Computed values

Crystal & Symmetry & System & Method & E_C − E_D (HSE06) [eV] & Defect acceptor charge transition level (CTL) relative to E_V from the HSE06 hybrid functional [eV] & Ionisation energy of the defect's deepest level with respect to the nearer band edge (HSE06) [eV] \\
\hline
BeZnSi2As4 & I-4 & Nb on Si's site & the study of a defect in HSE06 (with r2SCAN's lattice and size correction) & 1.40 & 1.02 & 0.74 \\